Simulation summary

P4_2/mnm MoO2(001) on R-3m CdCN2(01-12) by r2SCAN+rVV10 (remark: this method failed a lab check: work of separation) => work of separation 1.08 J m⁻²
Au(111) on top of CuAl2-type W2B(101) by r2SCAN+rVV10 => work of separation 3.28 J m⁻², wetting angle 0 deg, vertical distance across the interface 2.07 Å